Computed values

Calculations on Ag$_{2}$TiO$_{3}$ (space group C2/c) with DFT-HSE06 yield a calculated minimum direct energy gap of 2.70 eV and a calculated band gap with SOC of 2.61 eV. With DFT-HSE06, we obtain for Cs$_{2}$LiPO$_{4}$ (space group Cmc2$_{1}$) a calculated minimum direct energy gap of 6.30 eV and a calculated band gap with SOC of 6.30 eV. With DFT-HSE06, we obtain for Ba$_{3}$As$_{2}$S$_{8}$ (space group P$\bar{3}$m1) a calculated minimum direct energy gap of 2.18 eV and a calculated band gap with SOC of 2.18 eV. With r2SCAN+rVV10, we obtain for (NH$_{4}$)$_{2}$PO$_{3}$F·H$_{2}$O (space group P2$_{1}$/c) a calculated minimum direct energy gap of 5.56 eV. With DFT-r2SCAN, we obtain for LiYbP$_{4}$O$_{12}$ (space group C2/c) a calculated minimum direct energy gap of 1.08 eV and a calculated band gap with SOC of 0.84 eV. With DFT-HSE06, we obtain for OsC$_{4}$O$_{4}$Cl$_{2}$ (space group C2/c) a calculated minimum direct energy gap of 4.22 eV, a calculated band gap with SOC of 4.13 eV and a calculated E$_{g}$^dir (with SOC) of 4.13 eV. Calculations on ZnAlSbTe (space group Pmn2$_{1}$) with DFT-HSE06 yield a calculated minimum direct energy gap of 2.13 eV and a calculated band gap with SOC of 1.92 eV. Calculations on KLiAg$_{2}$Cl$_{4}$ (space group I222) with r2SCAN+rVV10 yield a calculated minimum direct energy gap of 2.88 eV. With DFT-HSE06, we obtain for MnTiO3 (space group R3c) a calculated minimum direct energy gap of 3.33 eV. Calculations on TiTaO3N (space group P21/c) with r2SCANh yield a calculated minimum direct energy gap of 3.27 eV, a calculated band gap with SOC of 3.27 eV, a ρ$_{calc}$ of 7.94 g/cm3 and an energy relative to the most stable decomposition products of 56 meV/atom. With DFT-HSE06, we obtain for Na$_{3}$PdO$_{4}$ (space group P2/c) a calculated minimum direct energy gap of 0.66 eV. With DFT-HSE06, we obtain for FrClF4 (space group Immm) a calculated minimum direct energy gap of 5.53 eV, a calculated band gap with SOC of 5.50 eV and a calculated E$_{g}$^dir (with SOC) of 5.50 eV.